Calculated properties

Q: What does r²SCAN+U give for Y2AgNiO5 (C2/m)?
A: The largest local moment is 0.88 μB, the net magnetization is 0.00 T and the lowest energy among non-FM spin configurations, referenced to FM is -88 meV per magnetic atom.

Q: What does r2SCAN give for HfNi3Ga2 (P63/mmc) (remark: metallic, and in good metals electrons carry most of the heat)?
A: The K/G is 2.41, the longitudinal speed of sound is 5.14 km s⁻¹, the shear sound velocity is 2.66 km s⁻¹, the average sound velocity is 2.98 km s⁻¹, the T_D is 373 K and the amorphous limit of the lattice thermal conductivity is 1.0 W/m-K.